At the r2SCAN level, BiPtSe (space group No. 156) shows a 6s-projected local density of states at the Fermi level per eV per bismuth atom of 0.032, a 6p-projected local density of states at the Fermi level per eV per bismuth atom of 0.39, a 5d-projected local density of states at the Fermi level per eV per platinum atom of 0.28 and a 4p-projected local density of states at the Fermi level per eV per selenium atom of 0.69.

At the r²SCAN+U shifted to the HSE06 gap level, Bi₂CuMnO₆ (space group No. 5) shows a refractive index at 589 nm nearly parallel to a* of 2.79, a nb(589 nm) of 2.98 and a refractive index at 589 nm at 8° to the c axis of 3.11.

At the r²SCAN+rVV10 level, wurtzite InSb (at 600 K) shows a lattice thermal conductivity κL in the a direction of 4.5 W/m·K, a b-direction phonon thermal conductivity kph of 4.5 W/m·K and a lattice thermal conductivity along [001] of 4.5 W/m·K.

At the r2SCAN level, half-Heusler TiNiSn (space group F-43m) shows a ⟨V_Bader⟩(Ti) of 11.2 Å3, a ⟨V_Bader⟩(Ni) of 17.1 Å3 and a ⟨V_Bader⟩(Sn) of 23.2 Å3.

According to r2SCAN, Ti₂RhNiAg₂Al₂ (space group No. 99) has a D(E) averaged from about 0.4 eV below to about 0.4 eV above EF of 0.489 states/eV per atom and a total-energy difference E − E(ordered P4̄m2) of 67.60 meV per atom.

According to r2SCAN, Sr2Ag4In3Sn (space group P-4m2) has a bare intraband plasma frequency ħω_p of 4.86 eV, a minimum unscreened plasma energy over polarizations of 2.39 eV, a lowest plasmon energy of 9.72 eV, a Q_LSP (−ε′/ε″) at 633 nm of 1.2, a solar absorptance of an opaque sample of 29 % and a VLT (10 nm film) of 38 %.

At the r2SCAN level, Ir₂TiGe (space group No. 139) shows a reflection dip wavelength λ_dip of 630 nm and a reflectivity at the dip of 51 %.

According to PBEsol with the coupling to phonons, TmRu₂ (space group No. 194) has a linear specific heat coefficient of 13.62 mJ/(mol K²).